NdCrOSe2 in C2/m / r2SCAN / vibrational free energy (50 K) 39 meV/atom / vibrational free energy (100 K) 36 meV/atom / vibrational free energy (200 K) 21 meV/atom / vibrational free energy (298 K) -5 meV/atom / vibrational free energy (600 K) -125 meV/atom / vibrational free energy (1000 K) -343 meV/atom
Sc2Ir2Al in Immm, (001) surface / r2SCAN / adsorption energy of whole CH4 in r2SCAN -0.17 eV
largely disordered La3Zr on amorphous HfSiO4 / r2SCAN (remark: a learned potential made the glass) / work function of the parted electrode 2.757 eV / unrelaxed work of separation 3.076 J/m²
GaBF4 in I-42m / r2SCAN / lowest optical phonon at the zone centre (negative if imaginary) -44.77 cm⁻¹
BaInAlTe4 in P4/nbm / r²SCAN+rVV10 / shear modulus 13.7 GPa / Young's modulus 34.6 GPa / Poisson ratio 0.26 / density 5.05 g/cm³ / hydrostatic bulk modulus 24.0 GPa / universal anisotropy index 0.20
C14H14MoO6 in P-1 / HSE06 / calculated least direct gap 3.49 eV / calculated band gap with spin-orbit coupling 3.47 eV
SrNiSb in C2/m / r²SCAN+rVV10 / elastic constant (C11) 76.5 GPa / elastic constant (C12) 30.9 GPa / elastic constant (C13) 34.3 GPa / elastic constant (C22) 133 GPa / elastic constant (C23) 33.0 GPa / elastic constant (C33) 67.5 GPa
ZrFe2P2 in I4/mmm / r2SCAN / shear modulus 133 GPa / Young's modulus 328 GPa / Poisson ratio 0.23 / density 6.98 g/cm³ / hydrostatic bulk modulus 203 GPa / universal anisotropy index 0.07
monolayer PbI2 on Rh(111) / r²SCAN+rVV10 / unrelaxed work of separation 0.686 J/m² / spacing 2.762 Å / work function of the contact 5.298 eV / change of vacuum level on adding the sheet -1.005 eV
La6AlSe5 in C2/m / r²SCAN+rVV10 / states at the Fermi level 0.46 per eV per atom
KRb3I4Br2Cl2 in P1 / r2SCAN / bulk modulus 10 GPa
CaNiSi2 in R3m / SevenNet-0 (machine-learned potential) / shear modulus (Hill average) 26.56 GPa / Young's modulus (Hill average) 70.97 GPa / elastic constant C11 126.2 GPa / elastic constant C12 70.62 GPa / elastic constant C13 48.81 GPa / elastic constant C33 84.27 GPa
Y2Cu2O2SeS in P4mm, mobile electrons / r²SCAN + spin-orbit coupling / Seebeck coefficient at 600 K (doping 1e+18 per cm³) -461 μV/K / Seebeck coefficient at 600 K (doping 1e+19 per cm³) -268 μV/K / Seebeck coefficient at 600 K (doping 1e+20 per cm³) -110 μV/K / Seebeck coefficient at 600 K (doping 1e+21 per cm³) -68 μV/K
Ca4HgPb2 in R-3m / r2SCAN / density 5.736 g/cm³ / mean distance to the nearest neighbour 3.286 Å / lattice constant a 5.415 Å / lattice constant c 26.52 Å / mean distance from the Ca site to its first shell of neighbours 3.312 Å
CuZn3InS5 in P1 / r2SCAN / formation energy -0.83 eV per atom
Sr2TiRuO6 in I4/m / r2SCAN / mean phonon frequency (Sr) 123 cm-1 / mean phonon frequency (Ti) 286 cm-1 / mean phonon frequency (Ru) 268 cm-1 / mean phonon frequency (O) 396 cm-1